Computed values

We ran SevenNet-0 (machine-learned potential) on Hg2STe (R3m, #160) and found that its volume of the unit cell (hexagonal axes) is 383.9 Å³ and its number of formula units Z is 3. When IrIn2 (Fm-3m) is calculated with PBEsol, the volume of the unit cell (Z = 4) is 252.9 Å³ and the volume per atom is 21.08 Å³. When LaAu5S4 (P-1, #2) is calculated with PBEsol, the volume of the unit cell is 221.3 Å³ and the number of formula units Z is 1. When InWO4 (Cmmm, #65) is calculated with MS-PBEl, the volume of the unit cell is 148.1 Å³, the number of formula units Z is 2 and the volume per atom is 12.34 Å³. We ran PBEsol on chalcopyrite CuInSe2 (I-42d) and found that its volume of the unit cell is 386.1 Å³, its number of formula units Z is 4 and its volume per atom is 24.13 Å³. We ran HSE06 on TaHg2LiF8 (P-1, #2) and found that its volume of the unit cell is 227.2 Å³ and its number of atoms in the cell is 12. When In3IrY4 (P4/mmm, #123) is calculated with r²SCAN, the volume of the unit cell is 199.2 Å³ and the number of atoms in the cell is 8. When ScAlCO (R-3m) is calculated with r²SCAN+rVV10, the volume of the unit cell (hexagonal axes) is 281.5 Å³ and the number of formula units Z is 6. When fcc gold is calculated with PBEsol, the volume of the unit cell (4 atoms) is 69.01 Å³ and the volume per atom is 17.25 Å³. When Ta5AuBiAg5Cs12Te20Se4 (F222, #22) is calculated with r²SCAN, the volume of the unit cell (192 atoms) is 7947 Å³ and the volume per atom is 41.39 Å³. We ran MS1 on AuK4RbSb2 (R-3m, #166) and found that its volume of the unit cell (hexagonal axes, Z = 3) is 924.4 Å³. We ran vdW-DF3-opt1 on GaAlSc2N4 (R3m, #160) and found that its volume of the unit cell (hexagonal axes) is 242.1 Å³ and its number of atoms in the cell is 24. When GaCuBaH6 (P3m1, #156) is calculated with r²SCAN, the volume of the unit cell is 116.9 Å³ and the number of formula units Z is 1. We ran PET-OMAD-S (machine-learned potential) on MnP-type palladium monosilicide (Pnma, #62) and found that its volume of the unit cell (8 atoms) is 116.2 Å³. When hexagonal Pd2Ge is calculated with r²SCAN, the volume of the unit cell (9 atoms) is 136.5 Å³ and the volume per atom is 15.17 Å³. When Al3NiCo2 (C2/m, #12) is calculated with HISS+SOC, the volume of the unit cell (12 atoms) is 138.4 Å³. We ran SevenNet-l3i5 (machine-learned potential) on AlFeRe (I4mm, #107) (remark: doubtful: it relaxed to a cell whose proportions differ from the given one's by over 8%) and found that its volume of the unit cell is 76.88 Å³ and its number of formula units Z is 2. We ran PET-OMAD-S (machine-learned potential) on PbAl2CaSi (P3m1, #156) and found that its volume of the unit cell (Z = 1) is 118.2 Å³. When ZnCd3SeTe3 (R3m, #160) is calculated with PET-OMAD-S (machine-learned potential), the volume of the unit cell (hexagonal axes) is 745.7 Å³ and the number of formula units Z is 3. We ran optB88-vdW on AlB2-type HfB2 (P6/mmm) and found that its volume of the unit cell (3 atoms) is 29.89 Å³ and its volume per atom is 9.965 Å³. When Hf2RhIr (Cmcm) is calculated with LDA, the volume of the unit cell is 273.0 Å³ and the number of formula units Z is 4. We ran SevenNet-l3i5 (machine-learned potential) on PbFCl-type lanthanum fluoride selenide (P4/nmm, #129) and found that its volume of the unit cell is 124.9 Å³ and its number of formula units Z is 2. When Ti5MoN6 (P-3m1) is calculated with GFN1-xTB (tight binding), the volume of the unit cell is 114.0 Å³ and the number of atoms in the cell is 12. When MoPb2 (P6222) is calculated with PET-MAD-S 1.6 (machine-learned potential), the volume of the unit cell is 199.2 Å³ and the number of formula units Z is 3.